Calculated properties

| compound | symmetry | functional | result |
|---|---|---|---|
| Mn₂TiP₂ | I4/mmm | optPBE-vdW | conventional cell volume 128.3 Å³; number of formula units Z 2 |
| Ir₂RuLa₆Cl₃ | C2/m | r2SCAN+rVV10 | unit-cell volume (Z = 2) 665.0 Å³ |
| Sn₂Zn₂As₃P | P1 | r2SCAN+rVV10 | conventional cell volume 388.5 Å³; number of formula units Z 2; volume per atom 24.28 Å³ |
| InTe (indium(II) telluride) | I4/mcm | PBE | unit cell volume 538.1 Å³; number of formula units Z 8; volume per atom 33.63 Å³ |
| MnP-type tungsten monophosphide | - | TPSS | cell volume V 115.5 Å³; number of atoms in the cell 8 |
| ScTaO₄ (scandium orthotantalate) | Cmc2₁ | MACE-MPA-0 (machine-learned potential) | conventional cell volume 312.8 Å³; number of formula units Z 4; volume per atom 13.03 Å³ |
| C₅H₄O₃N₂ | Cmc2₁ | r2SCAN+rVV10 | cell volume V (Z = 4) 505.1 Å³ |
| TiZr₂S₂Se₄ | C2/m | rVV10 | unit cell volume (Z = 2) 431.6 Å³ |
| Co₃MnCa₂Si₄ | C222 | r2SCAN | unit-cell volume (Z = 2) 304.8 Å³; volume per atom 15.24 Å³ |
| RhRu₅MoW | Amm2 | r2SCAN | unit cell volume 224.0 Å³; number of atoms in the cell 16 |
| K2TiH2F8 | P21/c | r2SCAN | conventional cell volume (Z = 2) 361.1 Å³ |
| CuGaInO₄ | R3m | PBE | unit cell volume (hexagonal axes, 21 atoms) 252.6 Å³; volume per atom 12.03 Å³ |